First-principles data

Within PBEsol, Na2LiS3 [Amm2] is found to have a cell volume (24 atoms) of 485.0 Å³. Within r²SCAN, cubic Au2HfIn [Fm-3m] is found to have a cell volume (16 atoms) of 305.6 Å³.